First-principles data

Compound; Space group; System; Theory; Result
SnNa2TeO6; R3; -; r2SCAN+D3(BJ)-ATM; "lowest optical phonon at the zone centre (negative if imaginary) 147.1 cm⁻¹; mean electronic relative permittivity 3.102; long-wavelength refractive index (mean over directions) 1.761; birefringence (extraordinary less ordinary index) -0.195"
Ti2ZrHfAs2; I4mm; at 2.5 GPa; DFT-r2SCAN; lowest optical phonon at the zone centre (negative if imaginary) 105.8 cm⁻¹
Hf2Si; I4/mcm; +2% uniaxial strain along [110]; rev-vdW-DF2; lowest optical phonon at the zone centre (negative if imaginary) 100.7 cm⁻¹
BiTeS; C2/m; -; PET-OMAD-S (machine-learned potential); lowest optical phonon at the zone centre (negative if imaginary) 33.31 cm⁻¹
SnAu2Br6; R-3; at 4 GPa; rVV10; lowest optical phonon at the zone centre (negative if imaginary) 33.06 cm⁻¹
GaY4N5; Immm; -; DFT-PBEsol; lowest optical phonon at the zone centre (negative if imaginary) -226.4 cm⁻¹
SnIrSr; P4/nmm; -; DFT-PBEsol; lowest optical phonon at the zone centre (negative if imaginary) 73.64 cm⁻¹
Al2InB2N5; Imm2; +3% uniaxial strain along [001], other dimensions held; DFT-r2SCAN; lowest optical phonon at the zone centre (negative if imaginary) 127.8 cm⁻¹